Simulation summary

HSE06 with spin–orbit coupling run on Ag₂As₃ (C2/m) finished: intrinsic σ/τ at 600 K = 0.010 ×10¹⁸ per Ω m s, intrinsic σ/τ at 900 K = 0.21 ×10¹⁸ per Ω m s
r2SCAN with spin–orbit coupling run on EuGe2-type CaSi2 (P-3m1) (remark: The undoped crystal's own electrons and holes change the coefficient by 10 μV/K or more up to 10²¹ per cm³ at 300 K, up to 10²¹ at 600 K and up to 10²¹ at 900 K, and the second set's often at heavier doping and lower temperature too. Those values, of which some even have their sign reversed, hang on the overlap, and on giving electrons and holes the same relaxation time. r2SCAN can close a real gap) finished: undoped electrical conductivity over relaxation time along the a axis at room temperature = 210 ×10¹⁸ per Ω m s, undoped electrical conductivity over relaxation time along the a axis at 600 K = 220 ×10¹⁸ per Ω m s, undoped electrical conductivity over relaxation time along the a axis at 900 K = 220 ×10¹⁸ per Ω m s, undoped electrical conductivity over relaxation time along the c axis at room temperature = 120 ×10¹⁸ per Ω m s, undoped electrical conductivity over relaxation time along the c axis at 600 K = 120 ×10¹⁸ per Ω m s, undoped electrical conductivity over relaxation time along the c axis at 900 K = 120 ×10¹⁸ per Ω m s
r2SCAN with spin–orbit coupling run on BiSiSe₃ (R3̄) (remark: The undoped crystal's own electrons and holes change the coefficient by 10 μV/K or more up to 10¹⁸ per cm³ at 600 K and up to 10¹⁹ at 900 K, and the second set's often at heavier doping and lower temperature too. Those values hang on the gap, and on giving electrons and holes the same relaxation time. r2SCAN usually makes a gap too narrow. HSE06 gives these bands a gap of 0.72 eV) finished: intrinsic σ/τ at room temperature = 3e-05 ×10¹⁸ per Ω m s, intrinsic σ/τ at 600 K = 0.015 ×10¹⁸ per Ω m s, intrinsic σ/τ at 900 K = 0.16 ×10¹⁸ per Ω m s
HSE06 with spin–orbit coupling run on plattnerite (PbO₂) finished: undoped electrical conductivity over relaxation time along the a axis at room temperature = 0.71 ×10¹⁸ per Ω m s, undoped electrical conductivity over relaxation time along the a axis at 600 K = 3.0 ×10¹⁸ per Ω m s, undoped electrical conductivity over relaxation time along the a axis at 900 K = 6.1 ×10¹⁸ per Ω m s, undoped electrical conductivity over relaxation time along the c axis at room temperature = 0.85 ×10¹⁸ per Ω m s, undoped electrical conductivity over relaxation time along the c axis at 600 K = 3.7 ×10¹⁸ per Ω m s, undoped electrical conductivity over relaxation time along the c axis at 900 K = 7.5 ×10¹⁸ per Ω m s
HSE06 with spin–orbit coupling run on Ag₂In₂GeSe₆ (Cc) finished: intrinsic σ/τ at 900 K = 0.0016 ×10¹⁸ per Ω m s
r2SCAN with spin–orbit coupling run on HfPtGe (Pnma) (remark: The undoped crystal's own electrons and holes change the coefficient by 10 μV/K or more up to 10²⁰ per cm³ at 300 K, up to 10²¹ at 600 K and up to 10²¹ at 900 K, and the second set's often at heavier doping and lower temperature too. Those values, of which some even have their sign reversed, hang on the overlap, and on giving electrons and holes the same relaxation time. HSE06 gives these bands no gap) finished: undoped electrical conductivity over relaxation time along the c axis at room temperature = 7.0 ×10¹⁸ per Ω m s, undoped electrical conductivity over relaxation time along the c axis at 600 K = 13 ×10¹⁸ per Ω m s, undoped electrical conductivity over relaxation time along the c axis at 900 K = 21 ×10¹⁸ per Ω m s
r2SCAN with spin–orbit coupling run on HgZnTe₂ (P4̄m2) (remark: The undoped crystal's own electrons and holes change the coefficient by 10 μV/K or more up to 10¹⁸ per cm³ at 600 K and up to 10¹⁹ at 900 K, and the second set's often at heavier doping and lower temperature too. Those values, of which some even have their sign reversed, hang on the gap, and on giving electrons and holes the same relaxation time. r2SCAN usually makes a gap too narrow. HSE06 gives these bands a gap of 0.67 eV) finished: intrinsic σ/τ at room temperature = 0.0020 ×10¹⁸ per Ω m s, intrinsic σ/τ at 600 K = 0.11 ×10¹⁸ per Ω m s, intrinsic σ/τ at 900 K = 0.51 ×10¹⁸ per Ω m s
HSE06 with spin–orbit coupling run on Ca₄Sb₂S (I4̄2d) finished: undoped electrical conductivity over relaxation time along the a axis at 900 K = 0.00026 ×10¹⁸ per Ω m s, undoped electrical conductivity over relaxation time along the c axis at 900 K = 0.00033 ×10¹⁸ per Ω m s
r2SCAN with spin–orbit coupling run on half-Heusler TaCoSn (remark: The undoped crystal's own electrons and holes change the coefficient by 10 μV/K or more up to 10¹⁸ per cm³ at 900 K, and the second set's often at heavier doping and lower temperature too. Those values hang on the gap, and on giving electrons and holes the same relaxation time. HSE06 gives these bands a gap of 1.44 eV) finished: intrinsic σ/τ at 600 K = 0.00023 ×10¹⁸ per Ω m s, intrinsic σ/τ at 900 K = 0.020 ×10¹⁸ per Ω m s
r2SCAN with spin–orbit coupling run on Ga8BiAs7 (F-43m) (remark: The undoped crystal's own electrons and holes change the coefficient by 10 μV/K or more up to 10¹⁹ per cm³ at 300 K, up to 10¹⁹ at 600 K and up to 10²⁰ at 900 K, and the second set's often at heavier doping and lower temperature too. Those values, of which some even have their sign reversed, hang on the gap, and on giving electrons and holes the same relaxation time. r2SCAN can close a real gap) finished: intrinsic σ/τ at room temperature = 0.37 ×10¹⁸ per Ω m s, intrinsic σ/τ at 600 K = 1.0 ×10¹⁸ per Ω m s, intrinsic σ/τ at 900 K = 2.0 ×10¹⁸ per Ω m s
HSE06 with spin–orbit coupling run on Ag₂HgSnSeS₃ (Cm) finished: electrical conductivity per relaxation time σ/τ of the undoped material in its most conductive direction at 600 K = 0.0016 ×10¹⁸ per Ω m s, electrical conductivity per relaxation time σ/τ of the undoped material in its most conductive direction at 900 K = 0.045 ×10¹⁸ per Ω m s, intrinsic conductivity per relaxation time σ/τ at 600 K along the second most conductive axis = 0.0014 ×10¹⁸ per Ω m s, intrinsic conductivity per relaxation time σ/τ at 900 K along the second most conductive axis = 0.039 ×10¹⁸ per Ω m s, σ3/τ (undoped, 600 K) = 0.0013 ×10¹⁸ per Ω m s, σ3/τ (undoped, 900 K) = 0.038 ×10¹⁸ per Ω m s
HSE06 with spin–orbit coupling run on SrZnSbF (P4/nmm) finished: intrinsic σ/τ at room temperature = 0.0027 ×10¹⁸ per Ω m s, intrinsic σ/τ at 600 K = 0.21 ×10¹⁸ per Ω m s, intrinsic σ/τ at 900 K = 1.1 ×10¹⁸ per Ω m s
r2SCAN with spin–orbit coupling run on Cd₂Sn₂As₃P (C2) (remark: The undoped crystal's own electrons and holes change the coefficient by 10 μV/K or more up to 10¹⁸ per cm³ at 300 K, up to 10¹⁹ at 600 K and up to 10¹⁹ at 900 K, and the second set's often at heavier doping and lower temperature too. Those values, of which some even have their sign reversed, hang on the gap, and on giving electrons and holes the same relaxation time. r2SCAN usually makes a gap too narrow. HSE06 gives these bands a gap of 0.50 eV) finished: intrinsic σ/τ at room temperature = 0.037 ×10¹⁸ per Ω m s, intrinsic σ/τ at 600 K = 0.41 ×10¹⁸ per Ω m s, intrinsic σ/τ at 900 K = 1.1 ×10¹⁸ per Ω m s
HSE06 with spin–orbit coupling run on LaMg₃Bi₃ (R3̄) finished: intrinsic σ/τ at room temperature = 0.00046 ×10¹⁸ per Ω m s, intrinsic σ/τ at 600 K = 0.12 ×10¹⁸ per Ω m s, intrinsic σ/τ at 900 K = 0.88 ×10¹⁸ per Ω m s
r2SCAN with spin–orbit coupling run on CuGaTeS (Cc) (remark: The undoped crystal's own electrons and holes change the coefficient by 10 μV/K or more up to 10¹⁸ per cm³ at 900 K, and the second set's often at heavier doping and lower temperature too. Those values hang on the gap, and on giving electrons and holes the same relaxation time. r2SCAN usually makes a gap too narrow. HSE06 gives these bands a gap of 1.55 eV) finished: electrical conductivity per relaxation time σ/τ of the undoped material in its most conductive direction at 600 K = 0.00057 ×10¹⁸ per Ω m s, electrical conductivity per relaxation time σ/τ of the undoped material in its most conductive direction at 900 K = 0.021 ×10¹⁸ per Ω m s, intrinsic conductivity per relaxation time σ/τ at 600 K along the second most conductive axis = 0.00053 ×10¹⁸ per Ω m s, intrinsic conductivity per relaxation time σ/τ at 900 K along the second most conductive axis = 0.018 ×10¹⁸ per Ω m s, σ3/τ (undoped, 600 K) = 0.00049 ×10¹⁸ per Ω m s, σ3/τ (undoped, 900 K) = 0.018 ×10¹⁸ per Ω m s
r2SCAN with spin–orbit coupling run on half-Heusler ScNiBi (remark: The undoped crystal's own electrons and holes change the coefficient by 10 μV/K or more up to 10¹⁸ per cm³ at 300 K, up to 10²⁰ at 600 K and up to 10²⁰ at 900 K, and the second set's often at heavier doping and lower temperature too. Those values, of which some even have their sign reversed, hang on the gap, and on giving electrons and holes the same relaxation time. HSE06 gives these bands a gap of 0.18 eV) finished: intrinsic σ/τ at room temperature = 0.080 ×10¹⁸ per Ω m s, intrinsic σ/τ at 600 K = 1.6 ×10¹⁸ per Ω m s, intrinsic σ/τ at 900 K = 5.2 ×10¹⁸ per Ω m s